Q: What does r2SCANh give for KTaS5 (P21/c, No. 14)?
A: The unit-cell volume is 1338 Å³ and the number of atoms in the cell is 56.

Q: What does PBEsol give for TaNbW2Mo4 (P2/m, No. 10)?
A: The volume of the unit cell (8 atoms) is 127.2 Å³.

Task: estimate the SevenNet-l3i5 (machine-learned potential) result for BaCaTi2O6 (Amm2, No. 38).
Answer: volume of the conventional unit cell (20 atoms) 253.9 Å³

Q: What does r2SCAN+U give for CrU(PO4)2 (Cm, No. 8)?
A: The unit cell volume (24 atoms) is 286.1 Å³.

Q: What does r²SCAN give for NbRh (P4/mmm)?
A: The unit-cell volume (Z = 1) is 31.26 Å³.

Q: What does CHGNet 0.3.0 (machine-learned potential) give for anatase TiO2 (I41/amd, No. 141)?
A: The volume of the conventional unit cell is 140.6 Å³ and the number of formula units Z is 4.

Task: estimate the PBEsol result for CuAgCdSiSe2Te2 (C2).
Answer: volume of the unit cell (16 atoms) 417.3 Å³

Task: estimate the r²SCAN result for YZrTiNi9 (R3m, No. 160).
Answer: cell volume V (hexagonal axes, 36 atoms) 468.1 Å³

Task: estimate the WC result for Nb2Pd2LiAg (Amm2, No. 38).
Answer: unit cell volume (Z = 2) 189.1 Å³ and volume per atom 15.76 Å³

Q: What does HSE06 give for ZrIrSb (P-42m, No. 111)?
A: The unit cell volume (12 atoms) is 256.3 Å³.

Task: estimate the MACE-MPA-0 (machine-learned potential) result for K2CaCd2Te4 (C2/m).
Answer: unit-cell volume 656.4 Å³ and number of formula units Z 2

Task: estimate the r2SCAN+rVV10 result for Li3MgGe (Cmcm, No. 63).
Answer: unit cell volume 334.2 Å³ and number of atoms in the cell 20

Task: estimate the HSE06 result for K2FeSe2 (Ibam).
Answer: unit-cell volume (Z = 4) 588.6 Å³ and volume per atom 29.43 Å³

Task: estimate the PBEsol result for In2AlSb2As (P3m1).
Answer: cell volume V 182.2 Å³ and number of atoms in the cell 6

Q: What does r²SCAN give for Au4BP (P4/mmm)?
A: The cell volume is 100.4 Å³ and the number of formula units Z is 1.

Q: What does MACE-MPA-0 (machine-learned potential) give for AgBiMo2O8 (I-4, No. 82)?
A: The unit cell volume is 337.2 Å³ and the number of formula units Z is 2.

Task: estimate the r²SCAN result for RbKZrF6 (P-31c, No. 163).
Answer: cell volume V (Z = 2) 370.4 Å³

Task: estimate the HSE06 result for TiCo2Al (P4/mmm, No. 123).
Answer: volume of the conventional unit cell (4 atoms) 47.88 Å³ and volume per atom 11.97 Å³

Q: What does PBEsol give for Mg2Sc2Ag3 (R-3m, No. 166)?
A: The conventional cell volume (hexagonal axes) is 421.2 Å³ and the number of formula units Z is 3.

Task: estimate the PET-OMAD-S (machine-learned potential) result for RbHS (Cmcm).
Answer: unit cell volume (12 atoms) 298.2 Å³

Task: estimate the r²SCAN result for Pb2CdWO6 (R3, No. 146).
Answer: cell volume V (hexagonal axes) 425.1 Å³ and number of formula units Z 3

Q: What does r²SCAN give for Zr2InS (R3m, No. 160)?
A: The volume of the conventional unit cell (hexagonal axes) is 249.9 Å³ and the number of atoms in the cell is 12.

Q: What does SevenNet-0 (machine-learned potential) give for ZnSnSe3 (R-3, No. 148)?
A: The volume of the conventional unit cell (hexagonal axes) is 838.5 Å³ and the number of atoms in the cell is 30.

Task: estimate the r2SCAN+rVV10 result for LiBeB3N4 (P63/mmc).
Answer: unit cell volume 163.3 Å³, number of atoms in the cell 18 and volume per atom 9.070 Å³

Q: What does PBE give for FeNi2Ge (P4/mmm, No. 123) (remark: not the ground state)?
A: The unit cell volume (Z = 1) is 46.90 Å³ and the volume per atom is 11.73 Å³.

Q: What does r²SCAN give for LaBN2 (R-3c, No. 167)?
A: The conventional cell volume (hexagonal axes) is 938.9 Å³, the number of formula units Z is 18 and the volume per atom is 13.04 Å³.

Q: What does PBEsol give for Sr2Ca4TeS5 (C2, No. 5)?
A: The volume of the conventional unit cell is 604.9 Å³ and the number of atoms in the cell is 24.

Task: estimate the r²SCAN result for CuCm4O7 (C2/m, No. 12).
Answer: conventional cell volume 337.0 Å³ and number of atoms in the cell 24

Task: estimate the r²SCAN result for K3CoO2 (Pnma).
Answer: volume of the unit cell (24 atoms) 510.7 Å³

Task: estimate the MS1 result for Ti4CdSiC2 (P-6m2, No. 187).
Answer: conventional cell volume 111.3 Å³ and number of formula units Z 1

Task: estimate the optB88-vdW result for Cs2NaAlCl6 (Fm-3m, No. 225).
Answer: unit cell volume (40 atoms) 1079 Å³

Task: estimate the r2SCAN+rVV10 result for PbBi2HgTe4 (P3m1, No. 156).
Answer: unit-cell volume 276.1 Å³ and number of atoms in the cell 8